Computed values

At the r2SCAN level, HfNb5C5 in C2/m, no. 12 shows a net magnetic moment of 0.00 μB per formula unit.
According to HSE06, CsCN3 in P-1 has a net moment per formula unit of 0.00 μB.
At the r2SCAN level, CaY2 in P-3m1, no. 164 shows a net magnetic moment of 0.00 μB/formula unit.
According to r2SCAN+rVV10, GeSb2Te4 in C2/m, no. 12 has a net magnetic moment of 0.00 μB/formula unit.
According to r2SCAN, antifluorite K2Se has a magnetic moment of 0.00 μB per formula unit.
According to PBE, Li2PdZn in F-43m has a total magnetic moment of 0.00 μB per formula unit.
At the r2SCAN+rVV10 level, Zn3HfPN5 in Cc, no. 9 shows a magnetic moment of 0.00 μB/formula unit.
According to r2SCANh, Cs2Mo3O10 in C2/c, no. 15 has a magnetic moment of 0.00 μB/formula unit.
According to r2SCAN, Er2OsPd in Fm-3m (remark: 4f moments left out) has a magnetic moment of 0.00 μB/formula unit.
At the PBEsol level, SrRu3Ga2 in P6/mmm shows a total magnetic moment of 2.08 μB per formula unit.
At the r2SCAN+U level, CuRuO3 in Im-3 shows a total magnetic moment of 1.5 μB per formula unit.
At the HSEsol level, CuAlTe2 in I-42d shows a net magnetic moment of 0.00 μB/formula unit.